Calculated properties

* Ag₂SiTe₄Zn(102) surface (I4̄, #82): HSE06, as a correction to r2SCAN (remark: a learned potential puts a cut that couldn't be used 0.08 J/m² lower) surface HSE06 electron affinity 4.02 eV, HSE06 ionization potential of the most stable surface 5.54 eV